monoclinic Al(NO3)3·6H2O [C2/c] by r2SCAN+rVV10 → energy above the ground-state hull 0.0 meV atom⁻¹, crystal binding energy relative to isolated atoms 3.89 eV per atom, mass density 1.92 g/cc
rhombohedral Br6In2SnSr [R3] by r2SCAN+rVV10 → energy above the ground-state hull 78 meV atom⁻¹, crystal binding energy relative to isolated atoms 3.16 eV per atom, mass density 4.21 g/cc, formation energy with SOC -1.193 eV per atom